HSE gives tetragonal Ga$_{2}$MgGeN$_{4}$ (I$\bar{4}$2m, #121) a complexity factor of the electrons in HSE06 of 1, an electron mass in HSE06, in the lightest direction of 0.23 mₑ, an electron mass in HSE06, in the heaviest direction of 0.23 mₑ, a least vertical distance from the electrons' band to the next, near its edge, in HSE06 of 0.96 eV, an assured complexity factor of the electrons in HSE06 of 1 and an assured density-of-states mass of the electrons in HSE06 of 0.22 mₑ.